{"compound": "MgGa12Al7", "space_group": "R-3, #148", "method": "r²SCAN", "V_zz at the Mg nucleus [×10²¹ V/m²]": -0.53, "Mg quadrupolar asymmetry parameter η_Q": 0.00, "absolute value of eQV_zz/h at the magnesium nucleus [MHz]": 2.57, "highest NQR transition frequency for Mg [MHz]": 0.771}
{"compound": "ThB2C", "space_group": "R-3m, #166", "method": "r²SCAN", "V_zz at the B nucleus [×10²¹ V/m²]": -0.98, "B quadrupolar asymmetry parameter η_Q": 0.93, "absolute value of eQV_zz/h at the boron nucleus [MHz]": 0.962, "highest NQR transition frequency for B [MHz]": 0.546, "V_zz at the C nucleus [×10²¹ V/m²]": 3.21, "C quadrupolar asymmetry parameter η_Q": 0.36}
{"compound": "AgTiS2", "space_group": "P63/mmc", "method": "r²SCAN", "V_zz at the Ag nucleus [×10²¹ V/m²]": -16.7, "Ag quadrupolar asymmetry parameter η_Q": 0.00, "V_zz at the Ti nucleus [×10²¹ V/m²]": -3.12, "Ti quadrupolar asymmetry parameter η_Q": 0.00, "absolute value of eQV_zz/h at the titanium nucleus [MHz]": 18.6, "highest NQR transition frequency for Ti [MHz]": 3.99}
{"compound": "TiNb2Te6", "space_group": "C2/m, #12", "method": "r2SCAN+rVV10", "V_zz at the Ti nucleus [×10²¹ V/m²]": -3.28, "Ti quadrupolar asymmetry parameter η_Q": 0.53, "absolute value of eQV_zz/h at the titanium nucleus [MHz]": 19.6, "highest NQR transition frequency for Ti [MHz]": 4.08, "V_zz at the Nb nucleus [×10²¹ V/m²]": -7.04, "Nb quadrupolar asymmetry parameter η_Q": 0.39}
{"compound": "CaCu6Sn6", "space_group": "Immm, #71", "method": "r²SCAN", "V_zz at the Ca nucleus [×10²¹ V/m²]": -0.38, "Ca quadrupolar asymmetry parameter η_Q": 0.99, "absolute value of eQV_zz/h at the calcium nucleus [MHz]": 0.378, "highest NQR transition frequency for Ca [MHz]": 0.072}
{"compound": "AuSi", "space_group": "C2/m, #12", "method": "r²SCAN", "V_zz at the Si nucleus [×10²¹ V/m²]": 3.10, "Si quadrupolar asymmetry parameter η_Q": 0.56}
{"compound": "PbEr2Se4", "space_group": "Pnma, #62", "method": "r2SCAN+rVV10", "V_zz at the Pb nucleus [×10²¹ V/m²]": -5.84, "Pb quadrupolar asymmetry parameter η_Q": 0.55}
{"compound": "Ti2CuZn3", "space_group": "Fmmm", "method": "r²SCAN", "V_zz at the Cu nucleus [×10²¹ V/m²]": 3.82, "Cu quadrupolar asymmetry parameter η_Q": 0.03, "absolute value of eQV_zz/h at the copper nucleus [MHz]": 20.3, "highest NQR transition frequency for Cu [MHz]": 10.2}
{"compound": "Cs2NaAg3F12", "space_group": "R-3", "method": "r²SCAN", "V_zz at the Cs nucleus [×10²¹ V/m²]": 2.36, "Cs quadrupolar asymmetry parameter η_Q": 0.00, "absolute value of eQV_zz/h at the cesium nucleus [MHz]": 0.196, "highest NQR transition frequency for Cs [MHz]": 0.042, "V_zz at the Na nucleus [×10²¹ V/m²]": -0.54, "Na quadrupolar asymmetry parameter η_Q": 0.00}
{"compound": "CrMn4Co10Ge5", "space_group": "R-3m, #166", "method": "r²SCAN", "V_zz at the Cr nucleus [×10²¹ V/m²]": -0.76, "Cr quadrupolar asymmetry parameter η_Q": 0.00, "absolute value of eQV_zz/h at the chromium nucleus [MHz]": 2.74, "highest NQR transition frequency for Cr [MHz]": 1.37}
{"compound": "Fr2NaInAs2", "space_group": "Ibam", "method": "r2SCAN+rVV10", "V_zz at the In nucleus [×10²¹ V/m²]": -0.86, "In quadrupolar asymmetry parameter η_Q": 0.40, "absolute value of eQV_zz/h at the indium nucleus [MHz]": 16.1, "highest NQR transition frequency for In [MHz]": 2.65, "V_zz at the As nucleus [×10²¹ V/m²]": -13.3, "As quadrupolar asymmetry parameter η_Q": 0.01}
{"compound": "Ca2Fe7O11", "space_group": "C2/m, #12", "method": "r2SCAN+U", "V_zz at the Ca nucleus [×10²¹ V/m²]": 2.73, "Ca quadrupolar asymmetry parameter η_Q": 0.36, "absolute value of eQV_zz/h at the calcium nucleus [MHz]": 2.69, "highest NQR transition frequency for Ca [MHz]": 0.569}
{"compound": "Cs3Au2F", "space_group": "Cmcm, #63", "method": "r²SCAN", "V_zz at the F nucleus [×10²¹ V/m²]": 0.163, "F quadrupolar asymmetry parameter η_Q": 0.86}
{"compound": "C12H14AgF6N6Sb", "space_group": "C2/c", "method": "r2SCAN+rVV10", "V_zz at the Ag nucleus [×10²¹ V/m²]": -25.1, "Ag quadrupolar asymmetry parameter η_Q": 0.18, "V_zz at the Sb nucleus [×10²¹ V/m²]": 2.25, "Sb quadrupolar asymmetry parameter η_Q": 0.53, "absolute value of eQV_zz/h at the antimony nucleus [MHz]": 29.5, "highest NQR transition frequency for Sb [MHz]": 8.43}
{"compound": "NpVI6", "space_group": "P-31m, #162", "method": "r2SCAN+U+rVV10", "V_zz at the V nucleus [×10²¹ V/m²]": 0.57, "V quadrupolar asymmetry parameter η_Q": 0.01, "absolute value of eQV_zz/h at the vanadium nucleus [MHz]": 0.721, "highest NQR transition frequency for V [MHz]": 0.155, "V_zz at the I nucleus [×10²¹ V/m²]": -23.2, "I quadrupolar asymmetry parameter η_Q": 0.50}
{"compound": "K2Pm2ZrS6", "space_group": "C2/m, #12", "method": "r2SCAN+rVV10", "V_zz at the K nucleus [×10²¹ V/m²]": -1.57, "K quadrupolar asymmetry parameter η_Q": 0.16, "absolute value of eQV_zz/h at the potassium nucleus [MHz]": 2.29, "highest NQR transition frequency for K [MHz]": 1.15, "V_zz at the Zr nucleus [×10²¹ V/m²]": -1.38, "Zr quadrupolar asymmetry parameter η_Q": 0.17}
{"compound": "Zr3Ni4Bi4", "space_group": "I-42m", "method": "r²SCAN", "V_zz at the Ni nucleus [×10²¹ V/m²]": -3.10, "Ni quadrupolar asymmetry parameter η_Q": 0.17, "absolute value of eQV_zz/h at the nickel nucleus [MHz]": 12.1, "highest NQR transition frequency for Ni [MHz]": 6.10}
{"compound": "Nb9WO25", "space_group": "C2, #5", "method": "r2SCAN+U", "V_zz at the W nucleus [×10²¹ V/m²]": 19.5, "W quadrupolar asymmetry parameter η_Q": 0.00}
{"compound": "ScGaAl2", "space_group": "P4/mmm", "method": "r²SCAN", "V_zz at the Sc nucleus [×10²¹ V/m²]": -0.12, "Sc quadrupolar asymmetry parameter η_Q": 0.00, "absolute value of eQV_zz/h at the scandium nucleus [MHz]": 0.616, "highest NQR transition frequency for Sc [MHz]": 0.132, "V_zz at the Ga nucleus [×10²¹ V/m²]": 5.87, "Ga quadrupolar asymmetry parameter η_Q": 0.00}
{"compound": "Ag3Bi4O12", "space_group": "Im-3", "method": "r²SCAN", "V_zz at the O nucleus [×10²¹ V/m²]": -13.8, "O quadrupolar asymmetry parameter η_Q": 0.03, "absolute value of eQV_zz/h at the oxygen nucleus [MHz]": 8.55, "highest NQR transition frequency for O [MHz]": 2.56}
{"compound": "Ca4ScPd5", "space_group": "P4/mmm, #123", "method": "r²SCAN", "V_zz at the Sc nucleus [×10²¹ V/m²]": 1.29, "Sc quadrupolar asymmetry parameter η_Q": 0.00, "absolute value of eQV_zz/h at the scandium nucleus [MHz]": 6.86, "highest NQR transition frequency for Sc [MHz]": 1.47}
{"compound": "Cs2OsCl2F4", "space_group": "Fmmm", "method": "r2SCAN+rVV10", "V_zz at the Cs nucleus [×10²¹ V/m²]": 7.80, "Cs quadrupolar asymmetry parameter η_Q": 0.37, "absolute value of eQV_zz/h at the cesium nucleus [MHz]": 0.647, "highest NQR transition frequency for Cs [MHz]": 0.137, "V_zz at the Cl nucleus [×10²¹ V/m²]": 16.8, "Cl quadrupolar asymmetry parameter η_Q": 0.28}
{"compound": "K2NaScBr6", "space_group": "P2_1/c, #14", "method": "r2SCAN+rVV10", "V_zz at the K nucleus [×10²¹ V/m²]": -0.66, "K quadrupolar asymmetry parameter η_Q": 0.13, "absolute value of eQV_zz/h at the potassium nucleus [MHz]": 0.969, "highest NQR transition frequency for K [MHz]": 0.486, "V_zz at the Na nucleus [×10²¹ V/m²]": 0.154, "Na quadrupolar asymmetry parameter η_Q": 0.80}
{"compound": "Zr5Si3Sb", "space_group": "P6_3/mcm, #193", "method": "r²SCAN", "V_zz at the Si nucleus [×10²¹ V/m²]": 1.87, "Si quadrupolar asymmetry parameter η_Q": 0.43, "V_zz at the Sb nucleus [×10²¹ V/m²]": 27.4, "Sb quadrupolar asymmetry parameter η_Q": 0.00, "absolute value of eQV_zz/h at the antimony nucleus [MHz]": 360, "highest NQR transition frequency for Sb [MHz]": 108}
{"compound": "Ti5TaC4", "space_group": "C2/m", "method": "r²SCAN", "V_zz at the Ta nucleus [×10²¹ V/m²]": -8.03, "Ta quadrupolar asymmetry parameter η_Q": 0.05, "absolute value of eQV_zz/h at the tantalum nucleus [MHz]": 615, "highest NQR transition frequency for Ta [MHz]": 132}
{"compound": "TlCu2ZrF8", "space_group": "C2/m, #12", "method": "r2SCAN+U", "V_zz at the Zr nucleus [×10²¹ V/m²]": -2.80, "Zr quadrupolar asymmetry parameter η_Q": 0.01, "absolute value of eQV_zz/h at the zirconium nucleus [MHz]": 11.9, "highest NQR transition frequency for Zr [MHz]": 3.57}
{"compound": "La2Y3Ge4", "space_group": "P2_1/c, #14", "method": "r²SCAN", "V_zz at the La nucleus [×10²¹ V/m²]": 4.83, "La quadrupolar asymmetry parameter η_Q": 0.81, "absolute value of eQV_zz/h at the lanthanum nucleus [MHz]": 24.1, "highest NQR transition frequency for La [MHz]": 4.79}
{"compound": "AcNiPuS4", "space_group": "P-1, #2", "method": "r²SCAN", "V_zz at the Ni nucleus [×10²¹ V/m²]": -4.17, "Ni quadrupolar asymmetry parameter η_Q": 0.83, "absolute value of eQV_zz/h at the nickel nucleus [MHz]": 16.3, "highest NQR transition frequency for Ni [MHz]": 9.06, "V_zz at the Ac nucleus [×10²¹ V/m²]": -20.3, "Ac quadrupolar asymmetry parameter η_Q": 0.16}
{"compound": "Zr3RuAl3Si2", "space_group": "P-62m, #189", "method": "r²SCAN", "V_zz at the Zr nucleus [×10²¹ V/m²]": 5.12, "Zr quadrupolar asymmetry parameter η_Q": 0.16, "absolute value of eQV_zz/h at the zirconium nucleus [MHz]": 21.8, "highest NQR transition frequency for Zr [MHz]": 6.51, "V_zz at the Ru nucleus [×10²¹ V/m²]": 1.88, "Ru quadrupolar asymmetry parameter η_Q": 0.00}
{"compound": "SrY2Au2", "space_group": "P4/mbm, #127", "method": "r²SCAN", "V_zz at the Sr nucleus [×10²¹ V/m²]": 8.36, "Sr quadrupolar asymmetry parameter η_Q": 0.00, "absolute value of eQV_zz/h at the strontium nucleus [MHz]": 61.7, "highest NQR transition frequency for Sr [MHz]": 10.3, "V_zz at the Y nucleus [×10²¹ V/m²]": 7.17, "Y quadrupolar asymmetry parameter η_Q": 0.34}
{"compound": "Sr2Cu16Zn", "space_group": "R3m, #160", "method": "r²SCAN", "V_zz at the Zn nucleus [×10²¹ V/m²]": 1.60, "Zn quadrupolar asymmetry parameter η_Q": 0.00, "absolute value of eQV_zz/h at the zinc nucleus [MHz]": 4.72, "highest NQR transition frequency for Zn [MHz]": 1.42}
{"compound": "RhSiTe", "space_group": "P21/c", "method": "r²SCAN", "V_zz at the Rh nucleus [×10²¹ V/m²]": 4.04, "Rh quadrupolar asymmetry parameter η_Q": 0.23, "V_zz at the Si nucleus [×10²¹ V/m²]": -7.31, "Si quadrupolar asymmetry parameter η_Q": 0.11, "V_zz at the Te nucleus [×10²¹ V/m²]": -5.85, "Te quadrupolar asymmetry parameter η_Q": 0.94}